DFT-HSE06 gives tetragonal LiBaBi (No. 129) a unit cell volume of 194.9 Å³ and a number of atoms in the cell of 6.
PBEsol+SOC predicts that hexagonal InBi2 (No. 191) has a unit-cell volume (3 atoms) of 91.47 Å³.
DFT-PBEsol predicts that La4Tl3 (R-3) has a conventional cell volume (hexagonal axes, 42 atoms) of 1264 Å³ and a volume per atom of 30.08 Å³.
DFT (LDA) predicts that tetragonal Rb2Te (No. 129) has a cell volume of 254.8 Å³ and a number of atoms in the cell of 6.
DFT-r2SCAN predicts that rhombohedral GaAlP2 (No. 160) has a unit cell volume (hexagonal axes) of 244.7 Å³ and a number of formula units Z of 3.
DFT-r2SCAN predicts that orthorhombic LiAuS (No. 63) has a unit cell volume of 267.4 Å³ and a number of formula units Z of 4.
Stillinger-Weber (force field) gives monoclinic CdHg4S2Se3 (No. 8) a unit-cell volume of 536.4 Å³ and a number of formula units Z of 2.
DFT-HSE06 gives monoclinic In4BAs2PSb2 (No. 8) a cell volume V of 533.2 Å³ and a number of formula units Z of 2.
r²SCAN+rVV10 gives monoclinic La6Ge2PN (No. 14) a cell volume V of 560.4 Å³ and a number of atoms in the cell of 20.
PET-OMAD-S (machine-learned potential) predicts that ellisite (Tl3AsS3) (R3m) has a cell volume V (hexagonal axes) of 536.3 Å³ and a number of atoms in the cell of 21.
DFT-PBE gives HSi3O5F (Pm) a cell volume V (20 atoms) of 472.8 Å³.
PET-OMAD-S (machine-learned potential) predicts that MnP-type WP (No. 62) has a unit-cell volume of 114.3 Å³, a number of formula units Z of 4 and a volume per atom of 14.29 Å³.
DFT-PBEsol predicts that hexagonal NbNi3 (No. 194) has a cell volume of 95.12 Å³ and a number of atoms in the cell of 8.
DFT-r2SCAN gives rhombohedral CoAg2Cu (No. 160) a unit cell volume (hexagonal axes, 12 atoms) of 173.5 Å³ and a volume per atom of 14.46 Å³.
DFT-r2SCAN predicts that Sr2GeO4 (Pna21) has a volume of the unit cell of 422.0 Å³ and a number of formula units Z of 4.
r²SCAN+rVV10 predicts that trigonal NF3 (No. 147) has a cell volume V of 106.7 Å³, a number of atoms in the cell of 8 and a volume per atom of 13.34 Å³.
DFT-r2SCAN predicts that OsAl (Pm-3m) has a unit cell volume (2 atoms) of 26.91 Å³.
DFT (LDA) predicts that rhombohedral Sr2AgAs (No. 166) (remark: doubtful: it relaxed to a cell whose proportions differ from the given one's by over 8%) has a cell volume V (hexagonal axes) of 366.8 Å³ and a number of atoms in the cell of 12.
r²SCAN+rVV10 gives tetragonal Ag2HgSiTe4 (No. 121) a unit-cell volume of 496.0 Å³ and a number of atoms in the cell of 16.
DFT-r2SCAN predicts that tetragonal Ru6Zn2Si3Ge (No. 107) has a unit cell volume of 309.8 Å³ and a number of atoms in the cell of 24.
DFT-r2SCAN gives monoclinic Sc2TiO5 (No. 8) a cell volume V (Z = 2) of 204.0 Å³ and a volume per atom of 12.75 Å³.
DFT-HSE06 gives orthorhombic AgNi2GaF8 (No. 65) a volume of the unit cell (24 atoms) of 299.0 Å³.
DFT-r2SCAN gives rhombohedral NaRhTe2 (No. 166) a unit-cell volume (hexagonal axes, Z = 3) of 304.3 Å³.
DFT-PBEsol gives monoclinic RbBaLaTi3O9 (No. 8) a unit cell volume (30 atoms) of 369.0 Å³.
DFT-r2SCAN predicts that monoclinic LiRhS4 (No. 14) has a cell volume V of 193.2 Å³, a number of atoms in the cell of 12 and a volume per atom of 16.10 Å³.
r²SCAN+rVV10 predicts that monoclinic Na2CeCu2Te4 (No. 12) has a unit cell volume (Z = 2) of 490.7 Å³.
PET-OMat-S (machine-learned potential) predicts that monoclinic Si2SeS3 (No. 5) has a volume of the unit cell of 293.3 Å³, a number of formula units Z of 2 and a volume per atom of 24.44 Å³.
DFT-PBE gives rhombohedral In2PAs (No. 160) a unit cell volume (hexagonal axes) of 336.2 Å³ and a number of formula units Z of 3.
MACE-MPA-0+D3(BJ) (machine-learned potential) predicts that tetragonal Zn3Sn5O8 (No. 99) has a unit cell volume (16 atoms) of 268.3 Å³ and a volume per atom of 16.77 Å³.
mBEEF predicts that ferroelectric LiNbO3 (No. 161) has a unit cell volume (hexagonal axes) of 316.1 Å³, a number of atoms in the cell of 30 and a volume per atom of 10.54 Å³.
PET-OMAD-S (machine-learned potential) predicts that monoclinic Sn5Ge6C (No. 6) has a unit cell volume (Z = 1) of 299.6 Å³.
PBE+D3(BJ) predicts that rhombohedral SnSSe (No. 160) has a volume of the unit cell (hexagonal axes) of 206.4 Å³ and a number of atoms in the cell of 9.